We ran MS0 on NaCd2InS4 (space group Cm) and found that its conventional cell volume is 418.1 Å³, its number of formula units Z is 2 and its volume per atom is 26.13 Å³.

When La3Ir (space group Pnma) is calculated with PBEsol, the volume of the conventional unit cell is 473.3 Å³, the number of atoms in the cell is 16 and the volume per atom is 29.58 Å³.

We ran PBEsol on Li2CrF6 (space group P42/mnm) and found that its volume of the conventional unit cell is 185.3 Å³ and its number of formula units Z is 2.

When 2H-WTe2 is calculated with LDA, the cell volume (Z = 2) is 144.7 Å³ and the volume per atom is 24.12 Å³.